Simulation summary

GeW4Se10 (P-3m1)
functional: rev-vdW-DF2
volume of the unit cell: 315.0 Å³
number of atoms in the cell: 15

W4Nb2C3Si3 (P3m1)
functional: HSE06
unit cell volume: 153.3 Å³
number of formula units Z: 1

NiCo2Mo (Fmmm)
functional: HSE06
unit-cell volume: 178.9 Å³
number of formula units Z: 4

CsAu3S2 (P63/mmc)
functional: r²SCAN
unit cell volume: 419.5 Å³
number of formula units Z: 2
volume per atom: 34.96 Å³

CrGa11Se30 (P1)
functional: r²SCAN+rVV10
cell volume V: 1050 Å³
number of atoms in the cell: 42

Bi2O2Se (I4/mmm)
functional: RPBE
unit cell volume (Z = 2): 196.3 Å³
volume per atom: 19.63 Å³

Ni6SbS2 (I4mm)
functional: PBEsol
volume of the conventional unit cell: 232.0 Å³
number of formula units Z: 2

InTlCuAgTe4 (I-4)
functional: r²SCAN
volume of the unit cell (Z = 2): 523.9 Å³

AgPtPdS3 (C2/m)
functional: HSE06
unit cell volume (24 atoms): 455.1 Å³

Cd3STe2 (P-3m1)
functional: MS-B86bl
unit-cell volume (Z = 1): 152.8 Å³
volume per atom: 25.46 Å³

MnK2P2O7 (Pmmn)
functional: r²SCAN+U
unit cell volume: 464.6 Å³
number of atoms in the cell: 24
volume per atom: 19.36 Å³

W3MoTe8 (P63/mmc)
functional: HSE06
cell volume (24 atoms): 650.9 Å³
volume per atom: 27.12 Å³